Computed values

| Crystal | Space group | Case | Functional | Result |
|---|---|---|---|---|
| Ta2SiH | I4/mcm, no. 140 | - | r²SCAN | number of electrons in occupied 5d states per Ta atom 4.2; barycentre of the filled part of the Ta 5d band referenced to the Fermi energy -3.08 eV; number of electrons in occupied 3p states per Si atom 2.8; barycentre of the filled part of the Si 3p band referenced to the Fermi energy -4.67 eV; number of electrons in occupied 1s states per H atom 1.1; barycentre of the filled part of the H 1s band referenced to the Fermi energy -7.71 eV |
| Ca2TaNO3 | Cmcm | on the lattice of Sr2TaNO3 | GW (G0W0@r²SCAN) | computed energy gap 2.05 eV |